Calculated properties

r²SCAN+rVV10 gives Sr5Ge2P6 [Pbam] a nearest neighbours (Ge–P) of 2.33 Å and a nearest neighbours (Sr–P) of 2.98 Å.
r²SCAN+rVV10 predicts that RbLa2Br7 [Cmmm] has a nearest neighbours (La–Br) of 2.92 Å and a nearest neighbours (Rb–Br) of 3.93 Å.
r2SCAN gives Cu3Ag [P21/m] a nearest neighbours (Cu–Cu) of 2.51 Å and a nearest neighbours (Cu–Ag) of 2.60 Å.
r2SCAN gives Ni6AlGe [P4/mmm] a nearest neighbours (Ni–Al) of 2.49 Å, a nearest neighbours (Ni–Ge) of 2.49 Å and a nearest neighbours (Ni–Ni) of 2.49 Å.
r²SCAN+rVV10 predicts that In6SnBi2 [Amm2] has a nearest neighbours (In–Sn) of 3.03 Å, a nearest neighbours (In–Bi) of 3.07 Å and a nearest neighbours (In–In) of 3.18 Å.
r2SCAN gives Ba3TaO6 [C2/m] a nearest neighbours (Ta–O) of 1.99 Å and a nearest neighbours (Ba–O) of 2.59 Å.
r2SCAN gives CoNi4Zn5 [P4/mmm] a nearest neighbours (Ni–Zn) of 2.48 Å and a nearest neighbours (Co–Zn) of 2.55 Å.
r²SCAN+U gives Sr2YbCu2O4Cl2 [I4/mmm] a nearest neighbours (Cu–O) of 1.97 Å, a nearest neighbours (Yb–O) of 2.46 Å, a nearest neighbours (Sr–O) of 2.63 Å and a nearest neighbours (Cu–Cl) of 2.98 Å.
r2SCAN gives SiO2 [R-3] a nearest neighbours (Si–O) of 1.61 Å.
r2SCAN gives ScNiRuSn [F-43m] a nearest neighbours (Ni–Sn) of 2.74 Å, a nearest neighbours (Sc–Ni) of 2.74 Å and a nearest neighbours (Sc–Ru) of 2.74 Å.
r²SCAN+rVV10 gives C30H32N6O2 [P-1] a nearest neighbours (C–H) of 1.08 Å, a nearest neighbours (N–N) of 1.30 Å, a nearest neighbours (C–N) of 1.35 Å, a nearest neighbours (C–O) of 1.35 Å and a nearest neighbours (C–C) of 1.38 Å.
r2SCAN gives Nb2FeB2 [Cmmm] a nearest neighbours (B–B) of 1.81 Å, a nearest neighbours (Fe–B) of 2.38 Å and a nearest neighbours (Nb–B) of 2.40 Å.
r2SCAN gives Sc2Mg2Au3Zn [P-4m2] a nearest neighbours (Mg–Au) of 2.86 Å, a nearest neighbours (Mg–Zn) of 2.86 Å and a nearest neighbours (Sc–Au) of 2.87 Å.
r2SCAN gives RaZnH4 [Pnma] a nearest neighbours (Zn–H) of 1.63 Å and a nearest neighbours (Ra–H) of 2.81 Å.
r2SCAN gives Sr2Pb(OH)8 [P2_1/c] a nearest neighbours (O–H) of 0.96 Å, a nearest neighbours (Pb–O) of 2.16 Å and a nearest neighbours (Sr–O) of 2.51 Å.
r2SCAN gives VMn2Ir [Fm-3m] a nearest neighbours (Mn–Ir) of 2.61 Å and a nearest neighbours (V–Mn) of 2.61 Å.
r²SCAN+rVV10 predicts that Tl3In2Br5 [C2/m] has a nearest neighbours (In–Br) of 3.28 Å and a nearest neighbours (Tl–Br) of 3.30 Å.
r²SCAN+rVV10 gives HgTcO4F [C2/m] a nearest neighbours (Tc–O) of 1.69 Å and a nearest neighbours (Hg–F) of 2.09 Å.
r2SCAN predicts that PdPt2Cu5 [I4/mmm] has a nearest neighbours (Cu–Cu) of 2.56 Å, a nearest neighbours (Pd–Cu) of 2.56 Å and a nearest neighbours (Pt–Cu) of 2.56 Å.
r²SCAN+rVV10 gives C14H16N2S4 [C2/c] a nearest neighbours (C–H) of 1.08 Å, a nearest neighbours (C–N) of 1.28 Å, a nearest neighbours (C–C) of 1.39 Å and a nearest neighbours (C–S) of 1.74 Å.
r²SCAN+rVV10 predicts that Cs2TcCl5F [I4mm] has a nearest neighbours (Tc–F) of 1.94 Å, a nearest neighbours (Tc–Cl) of 2.37 Å and a nearest neighbours (Cs–Cl) of 3.54 Å.
r2SCAN gives Nb4CuC2S [P-6m2] a nearest neighbours (Nb–C) of 2.16 Å, a nearest neighbours (Nb–S) of 2.57 Å and a nearest neighbours (Nb–Cu) of 2.74 Å.
r2SCAN predicts that BaTl3 [Cmcm] has a nearest neighbours (Tl–Tl) of 3.24 Å and a nearest neighbours (Ba–Tl) of 3.58 Å.
r²SCAN+U predicts that potassium ferrate (K2FeO4) [Pnma] has a nearest neighbours (Fe–O) of 1.63 Å and a nearest neighbours (K–O) of 2.70 Å.
r2SCAN gives YPaV2O8 [I-4m2] a nearest neighbours (V–O) of 1.70 Å, a nearest neighbours (Pa–O) of 2.18 Å and a nearest neighbours (Y–O) of 2.29 Å.
r2SCAN gives Zr2RhIr3Si4 [P-4m2] a nearest neighbours (Ir–Si) of 2.30 Å, a nearest neighbours (Rh–Si) of 2.39 Å and a nearest neighbours (Zr–Ir) of 3.06 Å.
r2SCAN gives YCu9In2 [R-3m] a nearest neighbours (Cu–Cu) of 2.47 Å, a nearest neighbours (Cu–In) of 2.85 Å and a nearest neighbours (Y–Cu) of 2.89 Å.
r²SCAN+rVV10 predicts that GeN2I2 [C2/m] has a nearest neighbours (N–N) of 1.09 Å and a nearest neighbours (Ge–I) of 3.00 Å.
r2SCAN predicts that NaTm(SO4)2 [P2_1/m] has a nearest neighbours (S–O) of 1.45 Å, a nearest neighbours (Tm–O) of 2.22 Å and a nearest neighbours (Na–O) of 2.26 Å.
r2SCAN predicts that MnCoP [Pnma] has a nearest neighbours (Co–P) of 2.18 Å and a nearest neighbours (Mn–P) of 2.42 Å.
r2SCAN gives CaZn5 [P6/mmm] a nearest neighbours (Zn–Zn) of 2.59 Å and a nearest neighbours (Ca–Zn) of 3.07 Å.
r²SCAN+U gives Li3In3CrCl8 [C2/m] a nearest neighbours (Cr–Cl) of 2.43 Å, a nearest neighbours (Li–Cl) of 2.56 Å and a nearest neighbours (In–Cl) of 3.12 Å.